DFT results

In4AuSb5 (indium gold antimonide) in R3m was studied in PBEsol, where its cell volume V (hexagonal axes) equals 996.7 Å³ and its number of formula units Z equals 3.
Within PBEsol, LaSeF in P63/mmc is found to have a cell volume V of 122.7 Å³, a number of atoms in the cell of 6 and a volume per atom of 20.45 Å³.
BiCd2I7 (bismuth cadmium iodide) in P-1 was studied in r²SCAN+rVV10, where its cell volume V (Z = 2) equals 843.0 Å³ and its volume per atom equals 42.15 Å³.
Within HSE06, PaVO5 (protactinium vanadium oxide) in Pbcm is found to have a cell volume V of 373.2 Å³, a number of formula units Z of 4 and a volume per atom of 13.33 Å³.
Within r²SCAN+rVV10, YScTe3 in Fdd2 is found to have a cell volume V (Z = 16) of 2570 Å³.
Within r²SCAN+rVV10, KIrCl6 (potassium iridium chloride) in C2/c is found to have a cell volume V of 825.6 Å³ and a number of atoms in the cell of 32.
Within EAM (force field), MoAu8 in I4/mmm is found to have a cell volume V of 307.3 Å³ and a number of atoms in the cell of 18.
KNaTiO3 (potassium sodium titanium oxide) in C2/c was studied in r²SCAN+rVV10, where its cell volume V (Z = 4) equals 336.2 Å³.
RbGaF4 (rubidium gallium fluoride) in Pmmn was studied in r2SCAN, where its cell volume V (Z = 4) equals 351.1 Å³.
Within TPSS, ordered Mg0.5Hg0.5S in P-4m2 is found to have a cell volume V (4 atoms) of 99.56 Å³.
Ba3Lu4O9 (barium lutetium oxide) in R32 was studied in r2SCAN, where its cell volume V (hexagonal axes, 48 atoms) equals 775.7 Å³.
Zn2AsPSe6 in R3 was studied in r²SCAN+rVV10, where its cell volume V (hexagonal axes) equals 698.4 Å³ and its number of formula units Z equals 3.
Within r2SCAN, intermetallic Ti3Co2Ni3 in P-62m is found to have a cell volume V of 100.3 Å³ and a number of formula units Z of 1.
Within TPSS, PtAu in R-3m is found to have a cell volume V (hexagonal axes) of 97.82 Å³ and a number of atoms in the cell of 6.
intermetallic Ca3Ag4In2 in C2/m was studied in r2SCAN, where its cell volume V equals 441.4 Å³ and its number of atoms in the cell equals 18.
MgRh4CoGa2 in P4/mmm was studied in r2SCAN, where its cell volume V (8 atoms) equals 108.1 Å³.
Within PET-OMAD-S+D3(BJ) (machine-learned potential), RbKAgAs (rubidium potassium silver arsenide) in P2_1/m is found to have a cell volume V (8 atoms) of 224.4 Å³.
Na2SnSe3 (sodium tin selenide) in P2_1/c was studied in r2SCAN, where its cell volume V equals 681.6 Å³ and its number of formula units Z equals 4.
Within r2SCAN, TlIn2GaSe4 (thallium indium gallium selenide) in I222 is found to have a cell volume V of 440.5 Å³, a number of atoms in the cell of 16 and a volume per atom of 27.53 Å³.
ScInTe2 (scandium indium telluride) in Cm was studied in LDA, where its cell volume V (Z = 2) equals 228.2 Å³ and its volume per atom equals 28.52 Å³.
orthorhombic BaBi4O15Ti4 in Cmc2_1 was studied in r²SCAN+U, where its cell volume V (96 atoms) equals 1255 Å³.
Within r²SCAN+rVV10, SiAs2Se5 in P-1 is found to have a cell volume V of 1734 Å³ and a number of atoms in the cell of 64.
KLiS (potassium lithium sulfide) in P4/nmm was studied in WC, where its cell volume V equals 127.1 Å³, its number of atoms in the cell equals 6 and its volume per atom equals 21.18 Å³.
Within r2SCAN, Y3GaS2 (yttrium gallium sulfide) in Immm is found to have a cell volume V (12 atoms) of 272.6 Å³.
elpasolite Br6Cs2LuNa in Fm-3m was studied in N12, where its cell volume V (40 atoms) equals 1432 Å³.
Within PET-MAD-S 1.6 (machine-learned potential), AlInGaBSb4 in Pm is found to have a cell volume V of 218.5 Å³, a number of formula units Z of 1 and a volume per atom of 27.31 Å³.
Within r²SCAN+rVV10, FeS3Sb in Pm is found to have a cell volume V of 108.1 Å³ and a number of atoms in the cell of 5.
LaTiZr6 in P-6m2 was studied in PBEsol, where its cell volume V (Z = 1) equals 182.1 Å³.
La2CuZnN in P4/mmm was studied in HSE06, where its cell volume V (5 atoms) equals 105.0 Å³ and its volume per atom equals 21.00 Å³.
AsGe4O32RhSn10 in Fmmm was studied in r2SCAN, where its cell volume V (192 atoms) equals 2137 Å³.
Within OFR2, TiCu2Si in P4/mmm is found to have a cell volume V of 51.44 Å³ and a number of atoms in the cell of 4.
Within EAM (force field), NiAl2 in P-3m1 (remark: doubtful: it relaxed to a cell whose proportions differ from the given one's by over 8%) is found to have a cell volume V of 44.54 Å³ and a number of atoms in the cell of 3.